Simulation summary

## LiInSSe (I2$_{1}$2$_{1}$2$_{1}$, No. 24), +3% axial strain in the [100] direction
GGA-PBEsol results
strain energy: 1.510 meV per atom
uniaxial stress (+ tensile, − compressive): 0.699 GPa

## orthorhombic Cu$_{2}$ZnSiS$_{4}$, [001] axis strained by +1.5%, remaining dimensions unchanged
MACE-MPA-0 (machine-learned potential) results
strain energy: 1.830 meV per atom
uniaxial stress (+ tensile, − compressive): 2.090 GPa

## BeZnSe$_{2}$ (P3m1, No. 156), -4.5% axial strain in the [0001] direction
WC results
strain energy: 18.42 meV per atom
uniaxial stress (+ tensile, − compressive): -6.459 GPa

## ZnBiI (Cmcm, No. 63), +0.8% axial strain in the [001] direction
r2SCAN+D3(BJ) results
strain energy: 0.273 meV per atom
uniaxial stress (+ tensile, − compressive): 0.305 GPa